- CuBa₄ (Cmce): optB86b-vdW barrier height for layer gliding 5.46 meV Å⁻², sliding energy barrier (higher value if there are two interlayer gaps) 5.46 meV Å⁻²
- Pt₂NiLa₆ (P2₁/c): r²SCAN enthalpy of formation -0.6 eV/atom